## GaNiSc₄ (space group No. 11)
r²SCAN results
per-atom electron population of the occupied Sc(3d) states: 1.9
E_F-referenced center of mass of the occupied Sc 3d partial DOS: -1.41 eV
per-atom electron population of the occupied Ni(3d) states: 8.8
E_F-referenced center of mass of the occupied Ni 3d partial DOS: -2.13 eV
per-atom electron population of the occupied Ga(4s) states: 1.3
E_F-referenced center of mass of the occupied Ga 4s partial DOS: -6.37 eV

## AlIrTi₆ (space group No. 38)
r²SCAN results
per-atom electron population of the occupied Ti(3d) states: 2.9
E_F-referenced center of mass of the occupied Ti 3d partial DOS: -1.45 eV
per-atom electron population of the occupied Ir(5d) states: 7.9
E_F-referenced center of mass of the occupied Ir 5d partial DOS: -3.40 eV
per-atom electron population of the occupied Al(3p) states: 2.7
E_F-referenced center of mass of the occupied Al 3p partial DOS: -2.53 eV

## In₂Pt₂Mg (space group No. 59)
r²SCAN results
per-atom electron population of the occupied Pt(5d) states: 9.2
E_F-referenced center of mass of the occupied Pt 5d partial DOS: -3.39 eV
per-atom electron population of the occupied In(5s) states: 1.2
E_F-referenced center of mass of the occupied In 5s partial DOS: -6.09 eV
per-atom electron population of the occupied In(5p) states: 2.2
E_F-referenced center of mass of the occupied In 5p partial DOS: -3.56 eV

## Co₈Mn₄GeSi₃ (space group No. 166)
r²SCAN results
per-atom electron population of the occupied Mn(3d) states: 5.8
E_F-referenced center of mass of the occupied Mn 3d partial DOS: -2.47 eV
per-atom electron population of the occupied Co(3d) states: 8.0
E_F-referenced center of mass of the occupied Co 3d partial DOS: -2.15 eV
per-atom electron population of the occupied Ge(4s) states: 1.4
E_F-referenced center of mass of the occupied Ge 4s partial DOS: -10.19 eV